Calculated properties

At the an estimate of Ce³⁺'s light (r2SCAN+U ΔSCF and a learned potential's force constants, scaled to measurement) level, Ca₃SiO₅ (space group P4/nmm, No. 129) shows an est. Ce(III) 5d-to-4f transition energy in emission of 2.72 eV.